## KNiOs<sub>2</sub>O<sub>8</sub> (C2/m, no. 12)
r²SCAN+U results
volume of the conventional unit cell (Z = 2): 328.8 Å³

## SiSn (P6<sub>3</sub>mc, no. 186)
GFN1-xTB (tight binding) results
conventional cell volume: 110.1 Å³
number of formula units Z: 2
volume per atom: 27.52 Å³

## Zn5O4 (I-4)
r2SCAN results
conventional cell volume: 211.1 Å³
number of atoms in the cell: 18
volume per atom: 11.73 Å³

## 2H-aluminum monophosphide
GFN1-xTB (tight binding) results
cell volume V: 86.02 Å³
number of formula units Z: 2

## PtSi<sub>3</sub>P<sub>2</sub> (P1, no. 1)
r²SCAN+rVV10 results
cell volume: 204.5 Å³
number of atoms in the cell: 12
volume per atom: 17.04 Å³

## Au<sub>5</sub>Cu<sub>4</sub>Bi (P3m1, no. 156)
PET-OMAD-S (machine-learned potential) results
cell volume (10 atoms): 168.3 Å³
volume per atom: 16.83 Å³

## Rb2Pt3O8 (Pmma)
r²SCAN+rVV10 results
unit cell volume (Z = 2): 413.9 Å³
volume per atom: 15.92 Å³

## wurtzite InAs (P63mc)
PBEsol results
unit-cell volume (Z = 2): 112.8 Å³

## AlGa (P4/mmm, no. 123)
r2SCAN results
unit cell volume: 32.98 Å³
number of formula units Z: 1

## Al<sub>3</sub>PAs<sub>2</sub> (P6<sub>3</sub>mc, no. 186)
HSE06 results
unit cell volume: 265.2 Å³
number of formula units Z: 2
volume per atom: 22.10 Å³

## K3Ag2AuAs2 (C2/m)
PET-OMat-S (machine-learned potential) results
unit cell volume (Z = 2): 463.1 Å³

## Ni5Cu (P-6m2)
LDA results
volume of the conventional unit cell (6 atoms): 61.08 Å³

## ScAg<sub>2</sub>Al (Fm-3m, no. 225)
PBEsol results
unit-cell volume: 275.8 Å³
number of atoms in the cell: 16

## HfTaAlC (P-3m1, no. 164)
PBE results
unit cell volume (8 atoms): 124.4 Å³
volume per atom: 15.55 Å³

## Nb<sub>3</sub>Ti<sub>3</sub>Ge<sub>2</sub>Si (P-62m, no. 189)
PET-MAD-S 1.6 (machine-learned potential) results
unit cell volume (Z = 1): 146.3 Å³

## HfS2 (R-3m)
r²SCAN+rVV10 results
cell volume V (hexagonal axes, 18 atoms): 405.0 Å³